Simulation summary

zinc-blende InP (F-43m), +1% biaxial strain in the (110) plane by DFT-HSE06 -> minimum optical phonon frequency ω_min at the Γ point (imaginary modes negative) 292.7 cm^-1